Simulation summary

DFT-r2SCAN gives Cs2Rb3F6 (C2/m) a convex hull distance ΔE_hull of 79 meV/atom, a cohesion energy of 3.37 eV/atom, a N(E_F) of 1.00 per eV per atom, a bare Sommerfeld coefficient of 26.0 mJ/(mol K²) and a ρ of 3.63 g/cm3.

r2SCAN+rVV10 gives Y₆PTe₃Se₂ (#12) a convex hull distance ΔE_hull of 9 meV/atom, a cohesion energy of 5.38 eV/atom, a N(E_F) of 0.38 per eV per atom, a bare Sommerfeld coefficient of 10.8 mJ/(mol K²), a ρ of 5.85 g/cm3 and a formation energy with SOC of -1.832 eV/atom.

DFT-r2SCAN gives YbCu₄Ag (#216) a convex hull distance ΔE_hull of 0.0 meV/atom, a cohesion energy of 3.59 eV/atom, a N(E_F) of 0.71 per eV per atom, a bare Sommerfeld coefficient of 10.02 mJ/(mol K²), a ρ of 10.07 g/cm3 and a formation energy with SOC of -0.194 eV/atom. Measurements on it find a Sommerfeld coefficient of 210 mJ/(mol K²).

DFT-r2SCAN gives Ba₄PdBi (#15) a convex hull distance ΔE_hull of 81 meV/atom, a cohesion energy of 3.08 eV/atom, a N(E_F) of 0.65 per eV per atom, a bare Sommerfeld coefficient of 9.18 mJ/(mol K²), a ρ of 5.03 g/cm3 and a formation energy with SOC of -0.649 eV/atom.